Simulation summary

Calculations on monoclinic AlFe5 [C2/m, No. 12] with r2SCAN meta-GGA yield a single-crystal elastic constant C46 of 20.7 GPa.
Calculations on triclinic C11H12ClNO4 [P-1, No. 2] with r2SCAN+rVV10 yield a single-crystal elastic constant C24 of 0.2 GPa, a single-crystal elastic constant C25 of -0.9 GPa, a single-crystal elastic constant C26 of 3.2 GPa, a single-crystal elastic constant C34 of 3.6 GPa, a single-crystal elastic constant C35 of -9.4 GPa and a single-crystal elastic constant C36 of 2.1 GPa.
Calculations on orthorhombic In4Mg4Sr3 [Immm, No. 71] with r2SCAN meta-GGA yield a single-crystal elastic constant C11 of 61.0 GPa, a single-crystal elastic constant C12 of 27.7 GPa, a single-crystal elastic constant C13 of 22.1 GPa, a single-crystal elastic constant C22 of 56.8 GPa, a single-crystal elastic constant C23 of 15.5 GPa and a single-crystal elastic constant C33 of 72.9 GPa.
With r2SCAN meta-GGA, we obtain for cubic InAgNi4 [F-43m, No. 216] a single-crystal elastic constant C11 of 225 GPa, a single-crystal elastic constant C12 of 129 GPa and a single-crystal elastic constant C44 of 63.3 GPa.
With r2SCAN+rVV10, we obtain for monoclinic BiSbTe3 [P2/m, No. 10] a single-crystal elastic constant C11 of 72.5 GPa, a single-crystal elastic constant C12 of 19.3 GPa, a single-crystal elastic constant C13 of 17.8 GPa, a single-crystal elastic constant C22 of 73.0 GPa, a single-crystal elastic constant C23 of 18.4 GPa and a single-crystal elastic constant C33 of 31.9 GPa.
With r2SCAN meta-GGA, we obtain for orthorhombic Cu2SiSe3 [Cmc21, No. 36] a single-crystal elastic constant C44 of 24.7 GPa, a single-crystal elastic constant C55 of 27.4 GPa and a single-crystal elastic constant C66 of 30.6 GPa.
With r2SCAN+U, we obtain for triclinic PtFeLa2O6 [P-1, No. 2] a single-crystal elastic constant C24 of 0.2 GPa, a single-crystal elastic constant C25 of 9.3 GPa, a single-crystal elastic constant C26 of 18.3 GPa, a single-crystal elastic constant C34 of -2.7 GPa, a single-crystal elastic constant C35 of 3.9 GPa and a single-crystal elastic constant C36 of -1.0 GPa.
Calculations on orthorhombic MnSb [Pmma, No. 51] with r2SCAN meta-GGA yield a single-crystal elastic constant C44 of 26.3 GPa, a single-crystal elastic constant C55 of 22.8 GPa and a single-crystal elastic constant C66 of 32.0 GPa.